[HSE06+SOC] CuAl3As2Se2 (space group P-4m2), electrons: highest power factor over relaxation time (with a coefficient of at least 100 microvolt per K, 900 K) = 50 ×10¹⁰ W/(m K² s)
[r²SCAN+rVV10 shifted to the HSE06 gap] Na3VO2(HIO6)·5H2O (space group P-1): refractive index at 589 nm (at 35° from c) = 1.69, refractive index at 589 nm (at 9° from b) = 1.70, refractive index at 589 nm (at 27° from a) = 1.75
[DFT (PBEsol)] Mn2Fe3Ni3 (space group P4mm), palladium on the nickel site (Pd_Ni) (next to 4 Fe, 4 Mn and 4 Ni), 1 out of 12 (remark: doubtful): density of states within about 0.4 eV of the Fermi level = 1.044 states/eV per atom, spin polarisation near the Fermi level = 33.61 %, net spin moment of the cell = 4.616 μB, largest spin moment on one atom = 2.883 μB
[r²SCAN+rVV10] antiperovskite Sr3GeO (space group Pnma): energy above hull = 0.0 meV/atom, cohesive energy = 4.19 eV/atom, density = 4.59 g/cm³
[r2SCAN meta-GGA] Nd5Ge3C (space group P63/mcm): mean Bader basin volume (Nd) = 21.7 Å³, mean Bader basin volume (Ge) = 34.3 Å³, mean Bader basin volume (C) = 18.2 Å³
[r²SCAN+U] CaTi2O4 (space group Pmmn): elastic constant (C11) = 243 GPa, elastic constant (C12) = 62.5 GPa, elastic constant (C13) = 64.4 GPa, elastic constant (C22) = 226 GPa, elastic constant (C23) = 75.5 GPa, elastic constant (C33) = 251 GPa
[mBEEF] InGa7Te3Se5 (space group P3m1), sulfur on the selenium site (S_Se) (site 3 of 5), 1 out of 15 (remark: doubtful: it includes the strain energy of another functional's geometry): substitution energy = 0.06 eV
[BEEF-vdW] Hf2PdNi3Al2 (space group P3m1), -0.5% strain applied along the [11-20] axis: theoretical band gap = 0.00 eV